Computed values

- Ag1 Cu3 F12 Li4 (space group Im-3, no. 204): r2SCAN+U magnetic moment 2.0 μB per formula unit
- copper sulfate (space group P21/m, no. 11): r2SCAN+U+rVV10 magnetic moment per formula unit 0.00 μB
- Ca23 Mg1 O32 Sn4 (space group Cmmm, no. 65): r2SCANh total spin moment 0.00 μB/formula unit
- Fe1 Mn1 Pd1 Rh1 (space group I-4m2, no. 119): GGA-PBEsol total spin moment 0.14 μB per formula unit
- Ag2 Ga1 In1 Se2 Te2 (space group C2, no. 5): r²SCAN magnetic moment 0.00 μB/formula unit
- Bi2 O2 Sr2 Te3 (space group C2/m, no. 12): r2SCAN+rVV10 net magnetic moment 0.00 μB/formula unit
- Ge1 Ni3 Rh4 (space group I4/mmm, no. 139): GGA-PBEsol (remark: doubtful) total spin moment per formula unit 1.41 μB
- F6 Tl1 Zr1 (space group R-3, no. 148): r²SCAN magnetic moment per formula unit 0.00 μB